Calculated properties

r²SCAN+rVV10 run on Si0.09Se0.91 glass (remark: a learned potential made the glass) finished: vibrational entropy at 300 K = 5.10 k_B per atom, zero-point vibrational energy = 28.2 meV atom⁻¹
r²SCAN+rVV10 run on amorphous Zn48Mg30In12Ga10 oxide (remark: a learned potential made the glass) finished: vibrational entropy at 300 K = 2.51 k_B per atom, zero-point vibrational energy = 63.4 meV atom⁻¹
r²SCAN+rVV10 run on Si–C glass (18 at.% Si and 82 at.% C, 2.931 g/cm3) (remark: a learned potential made the glass) finished: vibrational entropy at 300 K = 0.819 k_B per atom, zero-point vibrational energy = 142 meV atom⁻¹
r²SCAN+rVV10 run on Ge0.09Sb0.15Te0.32S0.44 glass (remark: a learned potential made the glass) finished: vibrational entropy at 300 K = 4.82 k_B per atom, zero-point vibrational energy = 29.9 meV atom⁻¹
r²SCAN+rVV10 run on Zn0.4Sn0.39Mg0.21O1.39 glass (remark: a learned potential made the glass) finished: vibrational entropy at 300 K = 2.44 k_B per atom, zero-point vibrational energy = 65.2 meV atom⁻¹
DFT (r2SCAN) run on amorphous Co60B28C6W6 (remark: a learned potential made the glass) finished: vibrational entropy at 300 K = 2.67 k_B per atom, zero-point vibrational energy = 57.6 meV atom⁻¹
r²SCAN+rVV10 run on silicon oxynitride glass (N/(N+O) = 0.77) (remark: a learned potential made the glass) finished: vibrational entropy at 300 K = 1.25 k_B per atom, zero-point vibrational energy = 111 meV atom⁻¹
r²SCAN+rVV10 run on Hf0.5Si0.23Lu0.16Al0.11O1.865 glass (remark: a learned potential made the glass) finished: vibrational entropy at 300 K = 2.25 k_B per atom, zero-point vibrational energy = 77.3 meV atom⁻¹
r²SCAN+rVV10 run on amorphous Hf65Ti19La16 oxide (remark: a learned potential made the glass) finished: vibrational entropy at 300 K = 2.49 k_B per atom, zero-point vibrational energy = 66.5 meV atom⁻¹
r²SCAN+rVV10 run on amorphous Si73Al27 oxide (remark: a learned potential made the glass) finished: vibrational entropy at 300 K = 1.70 k_B per atom, zero-point vibrational energy = 101 meV atom⁻¹
r²SCAN+rVV10 run on Ge0.39Te0.07Se0.54 glass (remark: a learned potential made the glass) finished: vibrational entropy at 300 K = 4.86 k_B per atom, zero-point vibrational energy = 27.2 meV atom⁻¹
r²SCAN+rVV10 run on P0.14Se0.86 glass (remark: a learned potential made the glass) finished: vibrational entropy at 300 K = 5.03 k_B per atom, zero-point vibrational energy = 28.5 meV atom⁻¹
r²SCAN+rVV10 run on Y0.9Hf0.1O1.55 glass (remark: a learned potential made the glass) finished: vibrational entropy at 300 K = 2.59 k_B per atom, zero-point vibrational energy = 59.2 meV atom⁻¹
r²SCAN+rVV10 run on amorphous Si oxynitride with 17% N (remark: a learned potential made the glass; the cells have voids) finished: vibrational entropy at 300 K = 1.55 k_B per atom, zero-point vibrational energy = 106 meV atom⁻¹
r²SCAN+rVV10 run on In0.1Se0.19S0.71 glass (remark: a learned potential made the glass) finished: vibrational entropy at 300 K = 4.29 k_B per atom, zero-point vibrational energy = 37.2 meV atom⁻¹
r²SCAN+rVV10 run on amorphous Ge10Se76S14 (remark: a learned potential made the glass) finished: vibrational entropy at 300 K = 5.00 k_B per atom, zero-point vibrational energy = 28.2 meV atom⁻¹